Simulation summary

With r²SCAN+rVV10, we obtain for a film of TiP2S6(100) on Si(100) a work of separation of 0.73 J/m², a shortest distance across of 2.17 Å and an interface dipole of 0.41 eV.